Compound & Space group & Method & Electronic heat capacity coefficient γ [mJ/(mol K²)] \\
\hline
tetragonal CaCo$_2$As$_2$ & I4/mmm & PBEsol+DMFT & 29.480 \\